We ran r2SCAN+D3(BJ) on AcScWO6 [P312] (remark: without LO-TO splitting) and found that its highest zone-center phonon is 803 cm⁻¹.
When NaTlS [P4/nmm] is calculated with r2SCAN+rVV10, the electron effective mass is 0.28 electron masses.
We ran DFT (r2SCAN) on CuSi2P3 [Cc] (T/K = 300) and found that its lattice thermal conductivity (a) is 26 W/(m K), its lattice thermal conductivity (b) is 23 W/(m K) and its lattice thermal conductivity (c) is 25 W/(m K).
When MnO2 [I4/m] is calculated with r2SCAN+U shifted to the HSE06 gap, the onset of direct absorption at 1 per μm is 3.13 eV, the calculated onset above band gap is 0.10 eV, the onset of direct absorption at 10 per μm is 3.72 eV, the direct absorption at 589 nm is 0.00 per μm and the efficiency of an ideal solar cell 0.5 μm thick by direct absorption is 3.1 %.
When Ba3Sc2ZrO9 [P-3m1] is calculated with DFT-PBEsol, the elastic constant C33 is 214.8 GPa, the elastic constant C44 is 82.94 GPa, the Poisson's ratio (Hill average) is 0.276, the longitudinal speed of sound in a polycrystal is 6.380 km/s, the transverse speed of sound in a polycrystal is 3.547 km/s and the elastic Debye temperature is 483.3 K.
When ZnO [I4/m] is calculated with DFT (r2SCAN), the nearest neighbours (Zn–O) is 1.90 Å.
We ran TASK on InGaAl2Sb4 [Cm] and found that its electron effective mass is 0.08 electron masses.
We ran r2SCAN shifted to the HSE06 gap on CaSiN2 [Cmce] and found that its refractive index at long wavelengths is 2.08, its electronic permittivity is 4.34, its refractive index at 589 nm is 2.14, its birefringence at long wavelengths is 0.028, its birefringence at 589 nm is 0.025 and its Abbe number is 28.
When SrCa2Ge6 [P6/mmm] is calculated with DFT (r2SCAN), the width of hyperbolic range is 0.00 eV and the mean interband ε2 from 800 to 2500 nm is 29.
When KMnF4·H2O [C2/c] is calculated with r2SCAN+U, the field gradient Vzz (K) is -1.62 ×10²¹ V/m², the field gradient's asymmetry (K) is 0.94, the quadrupole coupling size (K) is 2.36 MHz, the highest NQR line (K) is 1.34 MHz, the field gradient Vzz (O) is -13.0 ×10²¹ V/m² and the field gradient's asymmetry (O) is 0.75.
We ran DFT (r2SCAN) on the (100) surface of W4Mn [I4/m] (10.3 Å film) and found that its mean distance to the nearest neighbour is 2.647 Å, its distance between the film's outermost nuclei is 9.494 Å and its shortest distance between two atoms is 2.521 Å.
We ran DFT (r2SCAN) on LaBi2RuO8 [Cmmm] and found that its interband ε2 (3 eV) is 2.9 and its interband ε2 (5 eV) is 5.1.
When LaNi4Zn2 [I4/mmm] is calculated with DFT (r2SCAN), the permittivity at 633 nm (ε1) is -7.4 and the permittivity at 633 nm (ε2) is 21.
We ran r2SCAN+rVV10 on Pm-3m SrTiO3(110) on C2/m Al2O3(100) and found that its work of separation is 0.922 J/m², its shortest distance across is 1.88 Å and its interface dipole is -1.19 eV.
We ran r2SCAN+rVV10 on amorphous Si–Ca–O–N (34.3 at.% Si, 3 at.% Ca, 45.2 at.% O and 17.6 at.% N) (remark: a learned potential made the glass) and found that its density is 2.487 g/cm³, its Young's modulus is 98.527 GPa, its mean coordination of the cations is 4.101, its mean bond length is 1.742 Å and its formation energy is -2.370 eV/atom.
When MnZrSe3 [C2/m] is calculated with DFT (r2SCAN), the rms displacement at 298 K (Se, a) is 0.119 Å, the rms displacement at 298 K (Se, b) is 0.111 Å and the rms displacement at 298 K (Se, c) is 0.116 Å.